cubic GaIn₃O₆ in Ia3̄, temperature: 300, grain: 20, mass of: Ga, mass: 50.9 by Boltzmann equation in PET-MAD, on a structure that the potential relaxed and DFT didn't, with Ga's mass set to 50.9 -> proportion of lattice thermal conductivity due to intermode tunnelling at 300 K (Boltzmann transport, ML interatomic potential, modified mass for one element) 12.14 %, four-phonon scattering fraction for heat-carrying phonons at 300 K (BTE, MLIP, one element's mass changed) 2.2 %, κ-weighted median phonon MFP at 300 K with mass substitution on one element (Boltzmann transport, ML force field) 73.1 nm, phonon BTE thermal conductivity in the a direction at 300 K from an ML potential with a modified mass for one atomic species 7.70 W/m·K, BTE-calculated LTC along the b axis at 300 K using a machine-learned force field with one element assigned a different mass 7.70 W/m·K, lattice thermal conductivity along the c axis at 300 K (BTE, machine-learning potential) with the atomic mass of one element changed 7.70 W/m·K